Calculated properties

At the PET-OMAD-S (machine-learned potential) level, Al2 F5 H1 in #5 shows an α_V/3 (300 K) of 18.81 10⁻⁶/K, a Gruneisen gamma at 300 K of 0.681, an isobaric heat capacity at 300 K of 140.40 J/(mol K) and an entropy at 298.15 K of 128.32 J/(mol K).
At the r²SCAN level, Ga3 Rh2 Zr2 in #12 shows an E_hull of 50 meV/atom, a crystal binding energy relative to isolated atoms of 5.19 eV atom⁻¹, an electronic density of states at the Fermi level N(E_F) of 0.47 per eV per atom, a bare linear specific-heat coefficient γ_b of 7.77 mJ/(mol K²) and a ρ of 8.46 g/cm^3.
According to PBEsol+DMFT, Cu1 Nb1 Pt1 Ru1 in #47 has a Sommerfeld coefficient of 2.296 mJ/(mol K²).
At the PET-OMAD-S (machine-learned potential) level, Ag1 Sc1 Te2 in #164 shows an entropy at 298.15 K of 177.36 J/(mol K).
According to r2SCAN, quasi-harmonic to first order, at constant pressure, with the electrons' part, if any, Cd2 Cu3 Zn1 in #194 has a r2SCAN isobaric heat capacity at 300 K of 151.2 J/(mol K).
At the r2SCAN+rVV10 level, amorphous Zr54Hf46 oxide (remark: a learned potential made the glass) shows a phonon contribution to the entropy at 300 K of 2.35 k_B per atom and a zero-point energy of 67.9 meV/atom.
According to r²SCAN, Al2 Cu4 Mg1 Mn1 in #123 has an E_hull of 37 meV/atom, a crystal binding energy relative to isolated atoms of 3.66 eV atom⁻¹, an electronic density of states at the Fermi level N(E_F) of 0.27 per eV per atom, a bare linear specific-heat coefficient γ_b of 5.12 mJ/(mol K²) and a ρ of 6.02 g/cm^3.
At the r2SCAN+rVV10 level, amorphous (Al2O3)0.379(HfO2)0.621 (remark: a learned potential made the glass) shows a phonon contribution to the entropy at 300 K of 2.00 k_B per atom and a zero-point energy of 79.4 meV/atom.
According to r²SCAN, In1 Sn2 Sr2 in #128 has an E_hull of 69 meV/atom, a crystal binding energy relative to isolated atoms of 3.13 eV atom⁻¹, an electronic density of states at the Fermi level N(E_F) of 0.25 per eV per atom, a bare linear specific-heat coefficient γ_b of 2.90 mJ/(mol K²), a ρ of 5.43 g/cm^3 and a spin-orbit-corrected formation energy per atom of -0.632 eV atom⁻¹.
According to r2SCAN+rVV10, Co1 Pd1 Te4 in #10 has an E_hull of 8 meV/atom, a crystal binding energy relative to isolated atoms of 3.51 eV atom⁻¹, an electronic density of states at the Fermi level N(E_F) of 0.34 per eV per atom, a bare linear specific-heat coefficient γ_b of 4.86 mJ/(mol K²), a ρ of 7.94 g/cm^3 and a spin-orbit-corrected formation energy per atom of -0.262 eV atom⁻¹.
At the r²SCAN level, Ag6 Y1 Zn6 in #71 shows an E_hull of 4 meV/atom, a crystal binding energy relative to isolated atoms of 2.49 eV atom⁻¹, an electronic density of states at the Fermi level N(E_F) of 0.35 per eV per atom, a bare linear specific-heat coefficient γ_b of 10.8 mJ/(mol K²) and a ρ of 8.70 g/cm^3.
At the r²SCAN level, Al1 C1 Ru1 Y2 in #123 shows an E_hull of 95 meV/atom, a crystal binding energy relative to isolated atoms of 5.60 eV atom⁻¹, an electronic density of states at the Fermi level N(E_F) of 0.45 per eV per atom, a bare linear specific-heat coefficient γ_b of 5.30 mJ/(mol K²) and a ρ of 5.53 g/cm^3.
At the PBEsol+DMFT level, Cr1 N1 V2 Zn1 in #123 (on the lattice of CrFe2ZnN) shows a Sommerfeld coefficient of 23.155 mJ/(mol K²).
According to r²SCAN, B1 Ru1 in #71 has a 50 K vibrational entropy of 1.0 J/(mol K), a 100 K vibrational entropy of 6.4 J/(mol K), a 200 K vibrational entropy of 20.6 J/(mol K), a 298 K vibrational entropy of 33.6 J/(mol K), a 600 K vibrational entropy of 63.0 J/(mol K) and a 1000 K vibrational entropy of 87.0 J/(mol K).
According to PBEsol+DMFT, Br6 H1 Pd1 in #12 has a Sommerfeld coefficient of 11.536 mJ/(mol K²).
At the r²SCAN level, La1 Zn3 in #166 shows an E_hull of 51 meV/atom, a crystal binding energy relative to isolated atoms of 2.42 eV atom⁻¹, an electronic density of states at the Fermi level N(E_F) of 0.54 per eV per atom, a bare linear specific-heat coefficient γ_b of 5.12 mJ/(mol K²) and a ρ of 7.16 g/cm^3.
At the r²SCAN level, type-II clathrate Si shows a constant-volume heat capacity at 50 K of 2.2 J/(mol K), a constant-volume heat capacity at 100 K of 7.5 J/(mol K), a constant-volume heat capacity at 200 K of 15.9 J/(mol K), a constant-volume heat capacity at 298 K of 19.9 J/(mol K), a constant-volume heat capacity at 600 K of 23.5 J/(mol K) and a constant-volume heat capacity at 1000 K of 24.4 J/(mol K). In experiments on Si (cubic, Fd-3m), the heat capacity is 20 J/(mol K) (single crystal).
At the r²SCAN level, Ge3 Y2 in #71 shows an E_hull of 25 meV/atom, a crystal binding energy relative to isolated atoms of 4.78 eV atom⁻¹, an electronic density of states at the Fermi level N(E_F) of 0.32 per eV per atom, a bare linear specific-heat coefficient γ_b of 3.80 mJ/(mol K²) and a ρ of 6.03 g/cm^3.
According to r²SCAN, Ac1 O12 Os3 Tl2 in #166 has an E_hull of 61 meV/atom, a crystal binding energy relative to isolated atoms of 5.09 eV atom⁻¹, an electronic density of states at the Fermi level N(E_F) of 0.33 per eV per atom, a bare linear specific-heat coefficient γ_b of 13.9 mJ/(mol K²), a ρ of 9.11 g/cm^3 and a spin-orbit-corrected formation energy per atom of -1.408 eV atom⁻¹.
At the PBEsol+DMFT level, TiRh2Ga in Fm-3m shows a Sommerfeld coefficient of 8.208 mJ/(mol K²).
According to r²SCAN, Fe8 Ir1 Nb3 in #156 has an E_hull of 94 meV/atom, a crystal binding energy relative to isolated atoms of 5.38 eV atom⁻¹, an electronic density of states at the Fermi level N(E_F) of 1.04 per eV per atom, a bare linear specific-heat coefficient γ_b of 29.4 mJ/(mol K²), a ρ of 9.52 g/cm^3 and a spin-orbit-corrected formation energy per atom of -0.071 eV atom⁻¹.
At the r²SCAN level, Ba3Au4Sn4 in Immm shows an E_hull of 35 meV/atom, a crystal binding energy relative to isolated atoms of 3.68 eV atom⁻¹, an electronic density of states at the Fermi level N(E_F) of 0.57 per eV per atom, a bare linear specific-heat coefficient γ_b of 14.9 mJ/(mol K²), a ρ of 8.65 g/cm^3 and a spin-orbit-corrected formation energy per atom of -0.706 eV atom⁻¹.
At the PBEsol+DMFT level, ordered SnNi2Se0.5S2.5 in #8 shows a Sommerfeld coefficient of 14.022 mJ/(mol K²).
At the PBEsol+DMFT level, Hf3MnN in Cmcm shows a Sommerfeld coefficient of 11.675 mJ/(mol K²).
At the r²SCAN level, As1 Co8 Ga3 Mn4 in #166 shows an E_hull of 0.0 meV/atom, a crystal binding energy relative to isolated atoms of 4.12 eV atom⁻¹, an electronic density of states at the Fermi level N(E_F) of 0.48 per eV per atom, a bare linear specific-heat coefficient γ_b of 17.9 mJ/(mol K²) and a ρ of 8.82 g/cm^3.
According to r²SCAN, Au1 P1 Sr2 in #225 has a lowest Γ-point phonon frequency excluding acoustic modes (imaginary reported as negative) of 75.26 cm-1, an α_V/3 (300 K) of 17.32 10⁻⁶/K, a Gruneisen gamma at 300 K of 1.690, an isobaric heat capacity at 300 K of 99.68 J/(mol K) and an entropy at 298.15 K of 178.76 J/(mol K).
At the PBEsol+DMFT level, Nb1 O4 W1 in #113 shows a Sommerfeld coefficient of 6.762 mJ/(mol K²).
At the r2SCAN+DMFT at 600 K with a fixed double counting level, Ga3 Ta5 in #140 shows a magnetic-ion contribution to the states at the poorer edge of the DMFT gap (0 if there is no gap or a wide band sets it) of 0.00 % and an electronic heat capacity coefficient by DMFT of 11.04 mJ/(mol K²).
At the r²SCAN level, Ga1 Ni1 Pd2 in #69 shows an E_hull of 94 meV/atom, a crystal binding energy relative to isolated atoms of 4.31 eV atom⁻¹, an electronic density of states at the Fermi level N(E_F) of 0.54 per eV per atom, a bare linear specific-heat coefficient γ_b of 5.04 mJ/(mol K²) and a ρ of 10.49 g/cm^3.
At the GGA-PBEsol level, Ag3 Ga1 in #221 shows a lowest Γ-point phonon frequency excluding acoustic modes (imaginary reported as negative) of 92.18 cm-1, an α_V/3 (300 K) of 20.87 10⁻⁶/K, a Gruneisen gamma at 300 K of 2.782, an isobaric heat capacity at 300 K of 103.48 J/(mol K) and an entropy at 298.15 K of 176.84 J/(mol K).
At the r²SCAN level, Ag2 In1 S4 Sc1 in #82 shows a constant-volume heat capacity at 50 K of 72.0 J/(mol K), a constant-volume heat capacity at 100 K of 120.0 J/(mol K), a constant-volume heat capacity at 200 K of 168.0 J/(mol K), a constant-volume heat capacity at 298 K of 183.2 J/(mol K), a constant-volume heat capacity at 600 K of 195.2 J/(mol K) and a constant-volume heat capacity at 1000 K of 197.6 J/(mol K).
At the r²SCAN level, ordered Zr0.5Ti1.5Pd in #99 shows an E_hull of 14 meV/atom, a crystal binding energy relative to isolated atoms of 5.11 eV atom⁻¹, an electronic density of states at the Fermi level N(E_F) of 0.73 per eV per atom, a bare linear specific-heat coefficient γ_b of 5.16 mJ/(mol K²) and a ρ of 7.30 g/cm^3.